[SevenNet-l3i5+D3(BJ) (machine-learned potential)] YNbO₄ (yttrium niobate) (space group No. 65): lowest optical phonon frequency at Γ (imaginary shown as negative) = -195.9 cm-1
[SevenNet-0 (machine-learned potential)] CrB-type NbB (space group Cmcm), +1.6% biaxial strain in the (001) plane: lowest optical phonon frequency at Γ (imaginary shown as negative) = 113.1 cm-1
[DFT-LDA] In₃AlAs₄ (space group No. 25): lowest optical phonon frequency at Γ (imaginary shown as negative) = 48.70 cm-1
[DFT (PBEsol)] Mg₂TiO₄ (magnesium orthotitanate) (space group No. 164), +4.5% shear deformation between [1-100] and [0001]: lowest optical phonon frequency at Γ (imaginary shown as negative) = 90.45 cm-1, average electronic part of the relative permittivity = 3.517, static refractive index n(0) averaged over directions = 1.875 [lab value: unstrained Mg2TiO4 (cubic, Fd-3m): refractive index 1.959 (at 589 nm)]
[HSE06+D3(BJ)] MgPt3S8 (space group R-3m): lowest optical phonon frequency at Γ (imaginary shown as negative) = 81.48 cm-1
[PET-OMAD-S (machine-learned potential)] Sc4TiVNi6 (space group C2/m), at 15 GPa: lowest optical phonon frequency at Γ (imaginary shown as negative) = 61.24 cm-1
[vdW-DF-cx] hydrogen bromide phase III (space group No. 36), under an applied pressure of 0.5 GPa: lowest optical phonon frequency at Γ (imaginary shown as negative) = 51.67 cm-1
[DFT (PBEsol)] KBaBO3 (space group C2/m): lowest optical phonon frequency at Γ (imaginary shown as negative) = 56.08 cm-1, average electronic part of the relative permittivity = 3.197, static refractive index n(0) averaged over directions = 1.788
[DFT (PBEsol)] antiperovskite Sr₃SnO (space group No. 221), +2.4% (001) biaxial strain: lowest optical phonon frequency at Γ (imaginary shown as negative) = 73.94 cm-1
[PET-MAD-S 1.6 (machine-learned potential)] LuScAu₂O₆ (space group No. 10), +1.5% (100) biaxial strain: lowest optical phonon frequency at Γ (imaginary shown as negative) = 64.67 cm-1
[r2SCAN+D3(BJ)] AgZnPO₄ (silver zinc phosphate) (space group No. 82), -1.6% (001) biaxial strain: lowest optical phonon frequency at Γ (imaginary shown as negative) = 82.14 cm-1, average electronic part of the relative permittivity = 2.914, static refractive index n(0) averaged over directions = 1.707, birefringence Δn (n_e − n_o) = -0.001
[DFT (r2SCAN)] Ca₃NbO₄ (space group No. 13): lowest optical phonon frequency at Γ (imaginary shown as negative) = -113.3 cm-1
[DFT (r2SCAN)] Cu₂GeS₂Se (space group No. 44), -1% (001) biaxial strain: lowest optical phonon frequency at Γ (imaginary shown as negative) = 68.37 cm-1
[DFT (PBEsol)] BaGa₂SiN₄ (space group No. 121): lowest optical phonon frequency at Γ (imaginary shown as negative) = 150.0 cm-1, mean phonon thermal conductivity κ_ph at a temperature of 300 K = 7.250 W/m-K, lattice contribution to the thermal conductivity normal to the c axis at 300 K = 8.074 W/m-K, lattice thermal conductivity in the c direction at 300 K = 5.600 W/m-K, average κ_L at 300 K (isotopically pure) = 7.301 W/m-K
[SevenNet-l3i5 (machine-learned potential)] SrAgGa₂Sn (space group No. 44): lowest optical phonon frequency at Γ (imaginary shown as negative) = 34.80 cm-1
[DFT (PBEsol)] Ca₄P₂HBr (space group No. 166): lowest optical phonon frequency at Γ (imaginary shown as negative) = 64.63 cm-1
[DFT (PBEsol)] HgZn₃STe₃ (space group No. 156), +2.4% (10-10) biaxial strain, out-of-plane dimension fixed: lowest optical phonon frequency at Γ (imaginary shown as negative) = 24.97 cm-1
[DFT (r2SCAN)] Al2In2PAsSb2 (space group Fmm2), -2% uniaxial strain along [100]: lowest optical phonon frequency at Γ (imaginary shown as negative) = 63.13 cm-1
[DFT (PBEsol)] Cd₂Be₂S₃Se (space group No. 160), -1.5% uniaxial deformation along [1-100], cell otherwise fixed: lowest optical phonon frequency at Γ (imaginary shown as negative) = 31.40 cm-1, average electronic part of the relative permittivity = 6.179, static refractive index n(0) averaged over directions = 2.486
[DFT (r2SCAN)] Ba₂LaSbO₆ (space group No. 225), at the lattice parameters of Ba₂HoSbO₆: lowest optical phonon frequency at Γ (imaginary shown as negative) = -139.4 cm-1
[DFT (PBEsol)] Pt₅Zn₃ (space group No. 166): lowest optical phonon frequency at Γ (imaginary shown as negative) = 41.84 cm-1, phonon-limited in-plane resistivity ρ_ab at 300 K = 7.900 μΩ cm, phonon resistivity ρ_ph parallel to c at T = 300 K = 28.57 μΩ cm, electron-phonon coupling strength λ = 0.258, electron mean free path at 300 K = 12.04 nm
[DFT (PBEsol)] PbGaAlTe4 (space group P4/nbm): lowest optical phonon frequency at Γ (imaginary shown as negative) = 15.51 cm-1
[r2SCAN+D3(BJ)] Pt4S3Se5 (space group P3m1), +1% biaxial strain in the (0001) plane: lowest optical phonon frequency at Γ (imaginary shown as negative) = 24.55 cm-1
[DFT (PBEsol)] Cd4Hg3S6Se (space group R3m), at 4 GPa: lowest optical phonon frequency at Γ (imaginary shown as negative) = 10.28 cm-1
[DFT (PBEsol)] Sr5CaAg4Zn2 (space group C2/m): lowest optical phonon frequency at Γ (imaginary shown as negative) = 31.84 cm-1
[r2SCAN+D3(BJ)] BaOCl (space group No. 12): lowest optical phonon frequency at Γ (imaginary shown as negative) = 72.27 cm-1
[HSE06+D3(BJ)] Zr₂TiS₃H₃Br₃ (space group No. 8): lowest optical phonon frequency at Γ (imaginary shown as negative) = 131.1 cm-1
[DFT (PBEsol)] HfZr₂C₃ (space group No. 156), +0.8% (0001) biaxial strain: lowest optical phonon frequency at Γ (imaginary shown as negative) = 75.56 cm-1
[DFT (PBEsol)] SrRhCoP2 (space group I-4m2): lowest optical phonon frequency at Γ (imaginary shown as negative) = 108.7 cm-1
[SevenNet-0 (machine-learned potential)] TiNbAu (space group P4/nmm): lowest optical phonon frequency at Γ (imaginary shown as negative) = 50.96 cm-1
[vdW-DF2] BeZnTe₂ (space group No. 31): lowest optical phonon frequency at Γ (imaginary shown as negative) = 44.90 cm-1
[PET-OMat-S (machine-learned potential)] Ni2B (space group I4/mcm), at 8 GPa: lowest optical phonon frequency at Γ (imaginary shown as negative) = 140.2 cm-1